## GaAl7N8 (space group Cm), Mg on Ga's site
hybrid DFT (HSE06) results
remark: further charges may be stable
emission width at 300 K (electron capture at charge 0): 0.56 eV

## triclinic Ba2YAlSe5 (space group P-1, triclinic), antisite Ba on the Y sublattice (Ba_Y)
r²SCAN+rVV10 with HSE06 band edges results
emission width at 300 K (electron capture at charge 0): 0.44 eV

## M'-YTaO4, antisite Y on the Ta sublattice (Y_Ta)
r²SCAN with HSE06 band edges results
remark: further charges may be stable
emission width at 300 K (electron capture at charge -1): 0.65 eV

## monoclinic Bi2WO4(TeO3)2 (space group C2/c, monoclinic), substitutional Er impurity at the Bi site (Er_Bi)
r²SCAN+rVV10 with HSE06 band edges results
emission width at 300 K (electron capture at charge +1): 0.67 eV

## chalcostibite CuSbS2, substitutional F impurity at the S site (F_S), Wyckoff 4c, x = 0.38, y = 0.25, z = 0.6
r²SCAN+rVV10 with HSE06 band edges results
remark: further charges may be stable
emission width at 300 K (hole capture at charge -1): 0.29 eV

## triclinic ordered Na0.5Li0.5BNH5 (space group P-1, triclinic), N vacancy (V_N), Wyck. 2i, x/a = 0.11, y/b = 0.76, z/c = 0.14
r²SCAN with HSE06 band edges results
emission width at 300 K (hole capture at charge -1): 0.84 eV

## ZnTe, substitutional Ni impurity at the Zn site (Ni_Zn)
hybrid DFT (HSE06) results
emission width at 300 K (electron capture at charge 0): 0.22 eV

## orthorhombic ordered MgGe0.5Si0.5N2 (space group Pmn21, orthorhombic), Mg vacancy (V_Mg)
r²SCAN with HSE06 band edges results
emission width at 300 K (electron capture at charge -1): 0.53 eV

## α-Zn2V2O7 (space group C2/c, monoclinic), antisite vanadium on the Zn sublattice
r²SCAN with HSE06 band edges results
emission width at 300 K (hole capture at charge +1): 0.59 eV

## niocalite Ca7NbSi4O17F, F vacancy (V_F)
r²SCAN with HSE06 band edges results
emission width at 300 K (hole capture at charge 0): 0.68 eV

## tetragonal CsNaTe (space group P4/nmm, tetragonal), Te vacancy (V_Te)
r²SCAN+rVV10 with HSE06 band edges results
remark: further charges may be stable
emission width at 300 K (electron capture at charge +2): 0.37 eV

## Na6CdCl8 (space group Fm-3m), In on Cd's site
r²SCAN with HSE06 band edges results
remark: further charges may be stable
emission width at 300 K (hole capture at charge -1): 0.64 eV